C16 Zr2Rh
functional: r2SCAN+rVV10
total spin moment: 0.00 μB/formula unit